Calculated properties

Cd5ZnS4Te2 [Pmm2]
functional: HSE06
unit cell volume (12 atoms): 329.8 Å³

magnetite (ferrosoferric oxide)
functional: CHGNet 0.3.0 (machine-learned potential)
remark: not the ground state
volume of the conventional unit cell (56 atoms): 621.4 Å³
volume per atom: 11.10 Å³

AlAs<sub>4</sub>In<sub>4</sub>P [I-4m2]
functional: r²SCAN+D3(BJ)-ATM
conventional cell volume (20 atoms): 528.2 Å³
volume per atom: 26.41 Å³

CuSe<sub>2</sub>Tl [I-42d]
functional: PBE
unit cell volume (16 atoms): 427.0 Å³

4H-zinc monoselenide
functional: PET-OMAD-S (machine-learned potential)
unit cell volume: 179.0 Å³
number of formula units Z: 4

Bi<sub>2</sub>Zn [I4/mmm]
functional: PBE+D3(BJ)
cell volume (6 atoms): 153.4 Å³

iron monoboride [Pnma]
functional: PET-OMat-S (machine-learned potential)
unit-cell volume: 63.75 Å³
number of atoms in the cell: 8
volume per atom: 7.969 Å³

HLuS [P6<sub>3</sub>/mmc]
functional: HSE06
unit cell volume: 85.15 Å³
number of atoms in the cell: 6

GaH<sub>5</sub>Na<sub>2</sub> [P4/mmm]
functional: HSE06
cell volume (Z = 1): 98.78 Å³

LuAg2 [I4/mmm]
functional: r2SCAN
unit cell volume (6 atoms): 120.4 Å³
volume per atom: 20.06 Å³

F<sub>4</sub>GeSn [P2<sub>1</sub>]
functional: optB86b-vdW
volume of the unit cell: 202.1 Å³
number of formula units Z: 2

GeO<sub>20</sub>Sb<sub>12</sub> [I23]
functional: r2SCAN
unit-cell volume (Z = 2): 990.0 Å³
volume per atom: 15.00 Å³